Computed values

Within r²SCAN, PtCuKS<sub>3</sub> (space group No. 63) is found to have a total spin moment per formula unit of 0.00 μB. V<sub>3</sub>CsF<sub>10</sub> (space group No. 51) was studied in r²SCAN, where its net moment equals 0.00 μB/formula unit. AgCs<sub>3</sub>F<sub>6</sub> (space group No. 139) was studied in r²SCAN, where its net magnetic moment equals 0.00 μB per formula unit. Within OFR2, AgNi<sub>3</sub> (space group No. 221) (remark: another spin order may be lower) is found to have a total spin moment of 1.56 μB per formula unit. SnZnGe<sub>4</sub>As<sub>2</sub> (space group No. 115) was studied in r2SCAN+rVV10, where its net moment per formula unit equals 0.00 μB. Within r2SCAN+U, V<sub>3</sub>Mg<sub>2</sub>O<sub>8</sub> (space group No. 12) is found to have a magnetic moment of 0.00 μB per formula unit. Within r²SCAN, FeLi<sub>2</sub>O<sub>2</sub> (space group No. 166) is found to have a total magnetic moment per formula unit of 0.00 μB. Within r²SCAN, monoclinic YNa<sub>3</sub>Cl<sub>6</sub> is found to have a magnetic moment of 0.00 μB/formula unit. Within r2SCAN+D4, B<sub>3</sub>ON<sub>2</sub>F (space group No. 62) is found to have a net magnetic moment of 0.00 μB/formula unit. Within r2SCAN+rVV10, CuNaKBr<sub>4</sub> (space group No. 2) is found to have a magnetic moment per formula unit of 0.00 μB. Within GGA-PBEsol, CoNi4Cu3 (space group Cmmm) (remark: another spin order may be lower) is found to have a total spin moment per formula unit of 3.65 μB. Within GGA-PBEsol, Be<sub>2</sub>Pd<sub>2</sub>Y (space group No. 123) is found to have a net magnetic moment of 0.00 μB per formula unit. Within GGA-PBE, CaCu5-type Ni<sub>5</sub>La (space group No. 191) is found to have a net moment of 1.45 μB/formula unit. AlBPN (space group No. 160) was studied in r²SCAN, where its magnetic moment equals 0.00 μB per formula unit. Within PBE0, Lu6HfO11 (space group Cmc21) is found to have a net moment of 0.00 μB per formula unit. Within LDA+SOC, Ni<sub>3</sub>Ba<sub>2</sub>S<sub>5</sub> (space group No. 65) is found to have a net moment of 0.48 μB/formula unit. Within r2SCANh, Al<sub>4</sub>InP<sub>5</sub> (space group No. 5) is found to have a total spin moment per formula unit of 0.00 μB. LTT NiLa<sub>2</sub>O<sub>4</sub> was studied in r2SCAN+U, where its net magnetic moment equals 0.00 μB/formula unit. Within HSE, CrPt4Ni3 (space group I4/mmm) is found to have a net magnetic moment of 7.21 μB per formula unit. In<sub>9</sub>Rh<sub>4</sub>La<sub>11</sub> (space group No. 65) was studied in GGA-PBEsol, where its net magnetic moment equals 0.00 μB/formula unit. Au<sub>2</sub>Ti (space group No. 139) was studied in GGA-PBE, where its total spin moment per formula unit equals 0.00 μB. HgPbS<sub>2</sub> (space group No. 12) was studied in GGA-PBEsol, where its total magnetic moment per formula unit equals 0.00 μB. Fe2O3 (space group R-3c) was studied in r2SCAN+rVV10 (remark: other calculations of this phase find no net moment), where its net moment per formula unit equals 6.63 μB. Within r2SCAN+rVV10, WAg<sub>2</sub>Se<sub>4</sub> (space group No. 82) is found to have a net magnetic moment of 0.00 μB/formula unit. Within r²SCAN, V<sub>8</sub>Mg<sub>2</sub>O<sub>15</sub> (space group No. 15) (remark: the magnetic order is undecided) is found to have a net magnetic moment of 14.0 μB per formula unit. Within WC, AlSnFe (space group No. 107) (remark: other calculations of this phase find no net moment) is found to have a magnetic moment of 1.00 μB/formula unit. Pb<sub>3</sub>CoMn<sub>2</sub> (space group No. 65) was studied in TASK, where its magnetic moment equals 9.12 μB/formula unit. V2ZnSi3 (space group P4/mmm) was studied in r²SCAN, where its net magnetic moment equals 0.00 μB/formula unit. L12 FeNi<sub>3</sub> was studied in LDA, where its total magnetic moment per formula unit equals 4.60 μB. Within GGA-PBEsol, MnFeCo (space group I4mm) is found to have a net magnetic moment per formula unit of 5.91 μB. NbVO<sub>4</sub> (space group No. 113) was studied in LDA+U (remark: other calculations of this phase find no net moment), where its net magnetic moment equals 2.00 μB/formula unit. Within r²SCAN, ZrSc<sub>2</sub>O<sub>4</sub> (space group No. 63) is found to have a total spin moment of 0.25 μB per formula unit.